[Boltzmann equation in r2SCAN+rVV10] rhombohedral ordered Sn0.25Ge0.75Te in R3m, #160: Wigner coherence term as a fraction of the total lattice thermal conductivity at room temperature (r2SCAN, Boltzmann transport) = 7.67 %, ratio of the largest to the smallest principal lattice thermal conductivity at room temperature in r2SCAN with van der Waals interactions = 1.23, minimum over directions of the lattice thermal conductivity (LTC) at room temperature using r²SCAN with a dispersion correction = 2.03 W/m-K, mode-averaged phonon linewidth normalized by frequency at room temperature in r2SCAN with van der Waals corrections = 2.1 %, isotropic average of the lattice thermal conductivity tensor at room temperature (Boltzmann transport, r2SCAN meta-GGA) = 2.35 W/m-K
[Boltzmann equation in r2SCAN+rVV10] orthorhombic CuHg2AlTe4 in Pmn21, #31: Wigner coherence term as a fraction of the total lattice thermal conductivity at room temperature (r2SCAN, Boltzmann transport) = 7.90 %, r2SCAN Boltzmann-transport lattice thermal conductivity anisotropy (highest/lowest direction) at room temperature = 1.66, lowest directional κ_L at room temperature (r2SCAN, phonon BTE) = 0.83 W/m-K, average phonon linewidth-to-frequency ratio at room temperature from the Boltzmann transport equation with r2SCAN = 4.37 %, r²SCAN+rVV10 κ_l,avg at room temperature = 1.07 W/m-K
[Boltzmann equation in r2SCAN+rVV10] orthorhombic Cu2HgSiTe2Se2 in Fmm2, #42: Wigner coherence term as a fraction of the total lattice thermal conductivity at room temperature (r2SCAN, Boltzmann transport) = 10.72 %, r2SCAN Boltzmann-transport lattice thermal conductivity anisotropy (highest/lowest direction) at room temperature = 1.38, lowest directional κ_L at room temperature (r2SCAN, phonon BTE) = 0.76 W/m-K, average phonon linewidth-to-frequency ratio at room temperature from the Boltzmann transport equation with r2SCAN = 4.23 %, isotropic average of the lattice thermal conductivity tensor at room temperature (Boltzmann transport, r2SCAN meta-GGA) = 0.94 W/m-K
[Boltzmann equation in r2SCAN] monoclinic Cu2CdSiSe2S2 in C2, #5: Wigner coherence term as a fraction of the total lattice thermal conductivity at room temperature (r2SCAN, Boltzmann transport) = 2.98 %, maximum-to-minimum directional phonon thermal conductivity ratio at room temperature from the r²SCAN functional = 1.2, lattice thermal conductivity along the least conductive direction at room temperature (r2SCAN) = 2.93 W/m-K, r2SCAN average phonon linewidth-to-frequency ratio at room temperature = 3.4 %, isotropic average of the lattice thermal conductivity tensor at room temperature (Boltzmann transport, r2SCAN meta-GGA) = 3.27 W/m-K